formula  symmetry  functional  result
Cd$_4$SeS$_3$  R3m, #160  r²SCAN+rVV10  effective mass of electrons 0.15 mₑ
tetragonal AlGaAs$_2$(100) [zincblende (110)]/tetragonal copper gallium diselenide (110)  -  r²SCAN+rVV10  ideal work of separation 1.55 J m-2; shortest interatomic distance across the interface 2.33 Å; dipole-induced energy shift at the interface -0.04 eV